First-principles data

At the DFT (PBEsol) level, CsK2F3 (P-3m1) shows a me* of 0.46 m_0. According to DFT (r2SCAN), LaGaOS2 (Pbcm, No. 57) has a me* of 0.96 m_0. According to r2SCAN+rVV10, gold aluminum sulfide (AuAlS2) (Cmme, No. 67) has a me* of 0.41 m_0. At the hybrid DFT (HSE06) level, MnAlBSnO6 (R3) shows a me* of 0.47 m_0. At the hybrid DFT (HSE06) level, LiBrF6 (R-3m, No. 166) (remark: doubtful) shows a me* of 2.42 m_0. According to DFT (r2SCAN), PuTiO3Cl (C2/m) has a me* of 6.50 m_0. At the optB88-vdW level, Al5P3Se3 (Pmm2, No. 25) shows a me* of 0.39 m_0. At the r2SCAN+rVV10 level, cesium rubidium palladium hydride (CsRbPdH2) (R3m, No. 160) shows a me* of 0.83 m_0. According to r2SCAN+rVV10, Gd10C4Cl17 (P-1, No. 2) has a me* of 3.60 m_0. According to r2SCAN+rVV10, C21H15BrO (Cc, No. 9) has a me* of 6.70 m_0. At the r2SCAN+rVV10 level, Bi2SSe2 (C2/m) (at 0.5 GPa) shows a me* of 0.21 m_0. At the r2SCAN+rVV10 level, C12H28N2O4Pd (P-1, No. 2) shows a me* of 22.00 m_0.